{"compound": "KFeIrP₂", "space_group": "I-4m2, #119", "method": "DFT (r2SCAN)", "energy of cohesion [eV/atom]": 4.50, "DOS(EF) [per eV per atom]": 0.05, "unenhanced Sommerfeld coefficient γ [mJ/(mol K²)]": 0.55, "theoretical density [g/cc]": 5.88, "formation energy E_f calculated with spin–orbit coupling (SOC) [eV/atom]": -0.608}
{"compound": "PdZnIn4", "space_group": "P4/mmm", "method": "DFT (r2SCAN)", "energy of cohesion [eV/atom]": 2.79, "DOS(EF) [per eV per atom]": 0.35, "unenhanced Sommerfeld coefficient γ [mJ/(mol K²)]": 4.98, "theoretical density [g/cc]": 7.82}